{"formula": "ScPdNi4", "sg": "F-43m, No. 216", "xc": "SCAN+rVV10", "ΔH_f [eV atom⁻¹]": -0.4}
{"formula": "Na3Mn3VSe8", "sg": "R-3m, No. 166", "xc": "r²SCAN", "ΔH_f [eV atom⁻¹]": -1.0}
{"formula": "TlInF2", "sg": "Amm2, No. 38", "xc": "GGA-PBEsol", "ΔH_f [eV atom⁻¹]": -1.6}
{"formula": "CuIn15Sb8P8", "sg": "C2, No. 5", "xc": "r²SCAN+rVV10", "ΔH_f [eV atom⁻¹]": -0.2}
{"formula": "C32H30N4O10", "sg": "P-1", "xc": "r²SCAN+rVV10", "ΔH_f [eV atom⁻¹]": -0.3}
{"formula": "In2MoO5", "sg": "Cc, No. 9", "xc": "r²SCAN+U", "ΔH_f [eV atom⁻¹]": -1.9}
{"formula": "NaCe2TaO6", "sg": "P21/c, No. 14", "xc": "r²SCAN+U", "ΔH_f [eV atom⁻¹]": -3.4}
{"formula": "TmPdZn", "sg": "P-62m", "xc": "r²SCAN", "ΔH_f [eV atom⁻¹]": -0.8}